Calculated properties

Crystal  Symmetry  experiment  Theory  Remark  Result
Ca2Mg(PO4)2·2H2O  P-1  refractive index = 1.657 (collinsite, single crystal, at 589 nm, greatest principal value, may contain some Fe)  HSE06 hybrid DFT  -  high-frequency dielectric constant 2.65; refractive index (RI) 1.63; birefringence Δn 0.041; reflectivity below the band gap 0.057; αe 15.7 Å³ per formula unit
ilmenite-type ZnGeO3  -  -  r2SCAN meta-GGA  -  high-frequency dielectric constant 4.01; ε_ion 10.1; refractive index (RI) 2.00; birefringence Δn 0.042; reflectivity below the band gap 0.112; αe 5.90 Å³ per formula unit
Li5Cu3Ti3GeO12  P-1  -  r2SCAN+U  -  high-frequency dielectric constant 5.00; wavenumber of the lowest optical phonon at the Γ point 70 cm-1; highest zone-centre phonon wavenumber with the longitudinal-optical (LO) correction 787 cm-1; static birefringence 1.77; lowest polar transverse optical phonon frequency ωTO 109 cm-1
Al3BN4  Cm  -  r2SCAN meta-GGA  has imaginary modes  high-frequency dielectric constant 4.46; refractive index (RI) 2.11; birefringence Δn 0.034; reflectivity below the band gap 0.128; αe 9.50 Å³ per formula unit; highest longitudinal-optic (LO) polar mode frequency 1022 cm-1
Ag2HgSiTeSe3  Cm  -  r2SCAN and r2SCAN+rVV10  -  high-frequency dielectric constant 9.49; refractive index (RI) 3.08; birefringence Δn 0.132; reflectivity below the band gap 0.260; αe 37.3 Å³ per formula unit; highest longitudinal-optic (LO) polar mode frequency 425 cm-1
TiNbO4  P21/c  -  HSE06 hybrid DFT  -  high-frequency dielectric constant 5.93; refractive index (RI) 2.44; birefringence Δn 0.322; reflectivity below the band gap 0.175; αe 10.2 Å³ per formula unit
ScInO3  Pnma  -  r2SCAN meta-GGA  has imaginary modes  high-frequency dielectric constant 4.48; refractive index (RI) 2.12; birefringence Δn 0.054; reflectivity below the band gap 0.128; αe 7.66 Å³ per formula unit; highest longitudinal-optic (LO) polar mode frequency 728 cm-1
CdZnGe2P4  I-4  -  r2SCAN meta-GGA  -  high-frequency dielectric constant 10.8; ε_ion 2.01; refractive index (RI) 3.29; birefringence Δn 0.044; reflectivity below the band gap 0.285; αe 30.9 Å³ per formula unit
calcium tin sulfide Ca2SnS3  P-3m1  -  r2SCAN meta-GGA  -  high-frequency dielectric constant 6.48; ε_ion 34.9; refractive index (RI) 2.54; birefringence Δn 0.119; reflectivity below the band gap 0.190; αe 22.1 Å³ per formula unit
CrAsS  P213  -  HSE06 hybrid DFT  -  high-frequency dielectric constant 12.2; refractive index (RI) 3.50; birefringence Δn 0.000; reflectivity below the band gap 0.309; αe 9.93 Å³ per formula unit
Sr2AlNbO6  Fm-3m  -  HSE06 hybrid DFT  -  high-frequency dielectric constant 4.04; refractive index (RI) 2.01; birefringence Δn 0.000; reflectivity below the band gap 0.113; αe 14.2 Å³ per formula unit
NaMoO(PO4)  C2/c  -  r2SCAN+U shifted to the HSE06 gap  -  high-frequency dielectric constant 10.8; birefringence in the long-wavelength limit 3.274; birefringence (λ = 589 nm) 1.604; direct-transition absorption onset at α = 1 × 10⁴ cm⁻¹ 0.84 eV; calculated absorption onset energy minus bandgap 0.01 eV